{"compound": "S2ScTl", "space_group": "P6_3/mmc", "method": "HSE", "volume of the unit cell [Å³]": 186.1, "number of atoms in the cell": 8}
{"compound": "Ca3N8NaTa4", "space_group": "R-3m", "method": "r²SCAN", "unit-cell volume (hexagonal axes) [Å³]": 575.3, "number of formula units Z": 3, "volume per atom [Å³]": 11.99}
{"compound": "CdNpSn2", "space_group": "P4/mmm", "method": "r²SCAN", "unit cell volume (4 atoms) [Å³]": 100.2}
{"compound": "B3LiO5", "space_group": "C2", "method": "r²SCAN", "cell volume [Å³]": 338.0, "number of atoms in the cell": 36, "volume per atom [Å³]": 9.390}
{"compound": "BiLiOSe", "space_group": "P4/nmm", "method": "DFT-LDA", "cell volume [Å³]": 135.8, "number of atoms in the cell": 8}
{"compound": "RbCuF3", "space_group": "C2/c", "method": "r²SCAN", "cell volume V (20 atoms) [Å³]": 329.2}
{"compound": "Ag2CdSiS4", "space_group": "Pmn21", "method": "DFT-LDA", "unit cell volume (16 atoms) [Å³]": 336.3, "volume per atom [Å³]": 21.02}
{"compound": "Ba3Cl2O5Tb2", "space_group": "I4/mmm", "method": "GGA-PBEsol", "volume of the conventional unit cell [Å³]": 478.4, "number of atoms in the cell": 24}
{"compound": "GaSe2Y", "space_group": "R-3m", "method": "WC", "cell volume V (hexagonal axes) [Å³]": 307.7, "number of formula units Z": 3}
{"compound": "N3TaV2", "space_group": "P-6m2", "method": "r²SCAN", "unit cell volume (6 atoms) [Å³]": 56.24}
{"compound": "OReTc", "space_group": "P6_3mc", "method": "r²SCAN", "cell volume V (6 atoms) [Å³]": 76.08}
{"compound": "bismuthinite (Bi2S3)", "method": "PET-OMat-S+D3(BJ) (machine-learned potential)", "volume of the unit cell (20 atoms) [Å³]": 483.2, "volume per atom [Å³]": 24.16}
{"compound": "AsIn2N", "space_group": "Cm", "method": "GGA-PBEsol", "conventional cell volume (24 atoms) [Å³]": 506.1}
{"compound": "CuRu2O6", "space_group": "Pbcn", "method": "r²SCAN+U", "cell volume [Å³]": 379.4, "number of atoms in the cell": 36, "volume per atom [Å³]": 10.54}
{"compound": "Al2Ga3Zr3", "space_group": "Pmmm", "method": "HSE", "unit cell volume [Å³]": 145.2, "number of formula units Z": 1}
{"compound": "Ni3S4", "space_group": "P-3m1", "method": "GGA-PBE", "unit cell volume [Å³]": 125.0, "number of atoms in the cell": 7}